DFT results

With HSE06+SOC, we obtain for tetragonal ordered GaSb0.5P0.5 (space group I-42d) a σ/τ (undoped, 900 K) of 0.00085 ×10¹⁸ per Ω m s. Calculations on calcite LuBO3 with r2SCAN yield a magnetic moment per atom of 0.00 Bohr magnetons per atom. Calculations on La2Ir2Al (space group Cmce) with r2SCAN yield a small-sphere absorption in water over the 400–700 nm range of 13 μm²/μm³ and a small-sphere absorption in water over the 700–1350 nm range of 5.8 μm²/μm³. With r2SCAN, we obtain for a (01-12)-oriented rhombohedral Gd2CCl surface (space group R-3m) (Gd termination above CCl) a local moment on the gadolinium atoms nearest the surface of 7.01 μB.